We ran hybrid DFT (HSE06) on CH3O7PrS (P43, No. 78) (remark: 4f levels left out) and found that its computed energy band gap is 6.44 eV.
When Ca5Pd3 (I4/mcm) is calculated with DFT (r2SCAN), the computed energy band gap is 0.00 eV.
When AcVO4 (I41/amd) is calculated with hybrid DFT (HSE06), the computed energy band gap is 4.67 eV.
When In3AlSbP3 (Pmm2, No. 25) is calculated with hybrid DFT (HSE06), the computed energy band gap is 1.20 eV.